Q: What does r2SCAN+rVV10 give for C$_{32}$H$_{16}$Cl$_2$GeN$_8$ (space group P-1)?
A: The distance to the convex hull is 218 meV/atom, the energy of cohesion is 5.58 eV/atom and the ρ is 1.75 g/cm^3.

Task: estimate the r2SCAN meta-GGA result for the Ti-Pd-Ga-Bi compound Ti$_2$Pd$_2$GaBi (space group I-42d).
Answer: distance to the convex hull 36 meV/atom, energy of cohesion 4.29 eV/atom, ρ 8.46 g/cm^3 and E$_{form}$ (SOC) -0.482 eV/atom

Task: estimate the r2SCAN meta-GGA result for Li$_4$Ce$_3$AgSe$_8$ (lithium cerium silver selenide) (space group R-3m).
Answer: distance to the convex hull 52 meV/atom, energy of cohesion 4.15 eV/atom and ρ 5.20 g/cm^3

Q: What does r2SCAN+rVV10 give for BaHfSe3 (space group Cmcm)?
A: The distance to the convex hull is 100 meV/atom, the energy of cohesion is 5.25 eV/atom, the ρ is 6.28 g/cm^3 and the E$_{form}$ (SOC) is -1.841 eV/atom.